Calculated properties

Q: What does DFT (r2SCAN) give for Ca2CuAl (space group No. 38)?
A: The convex hull distance ΔE_hull is 79 meV per atom, the cohesive energy per atom is 3.07 eV/atom, the DOS at the Fermi level is 0.69 per eV per atom, the Sommerfeld constant without mass enhancement is 6.48 mJ/(mol K²) and the mass density is 2.69 g/cm3.

Q: What does DFT (r2SCAN) give for Dy2AuAl6Si4 (space group No. 166) (remark: 4f levels left out)?
A: The convex hull distance ΔE_hull is 0.0 meV per atom, the DOS at the Fermi level is 0.21 per eV per atom, the Sommerfeld constant without mass enhancement is 6.5 mJ/(mol K²), the mass density is 5.21 g/cm3 and the DFT+SOC formation energy is -0.441 eV/atom.

Task: estimate the DFT (r2SCAN) result for Y2FeIrGa4 (space group Amm2).
Answer: convex hull distance ΔE_hull 94 meV per atom, cohesive energy per atom 4.55 eV/atom, DOS at the Fermi level 0.50 per eV per atom, Sommerfeld constant without mass enhancement 9.52 mJ/(mol K²), mass density 8.11 g/cm3 and DFT+SOC formation energy -0.620 eV/atom

Q: What does DFT (r2SCAN) give for B11 ZrAg (space group P4/nmm)?
A: The convex hull distance ΔE_hull is 44 meV per atom, the cohesive energy per atom is 4.36 eV/atom, the DOS at the Fermi level is 0.32 per eV per atom, the Sommerfeld constant without mass enhancement is 1.50 mJ/(mol K²) and the mass density is 8.14 g/cm3.